PBEsol predicts that NbS4Y (C2/c) has a unit-cell volume (Z = 4) of 499.6 Å³ and a volume per atom of 20.82 Å³.
PET-OMat-S (machine-learned potential) predicts that ScInN2 (R-3m) has a unit-cell volume (hexagonal axes) of 294.5 Å³ and a number of atoms in the cell of 24.
r²SCAN+rVV10 gives Sc5Se6 (C2/m) a unit-cell volume of 473.9 Å³ and a number of formula units Z of 2.
PBE gives RbSbSr (P4/nmm) a unit-cell volume of 279.9 Å³ and a number of atoms in the cell of 6.
r2SCAN predicts that As3Ga8N4Sb (P3m1) has a unit-cell volume of 277.9 Å³ and a number of formula units Z of 1.
r²SCAN+rVV10 predicts that AlCHf2 MAX phase has a unit-cell volume (8 atoms) of 131.4 Å³.
PET-OMat-S (machine-learned potential) predicts that Ag2HgSnS2Te2 (Aem2) has a unit-cell volume of 958.1 Å³ and a number of formula units Z of 4.
r²SCAN+D3(BJ) gives Ba2CdH6 (Fm-3m) a unit-cell volume (36 atoms) of 534.4 Å³ and a volume per atom of 14.85 Å³.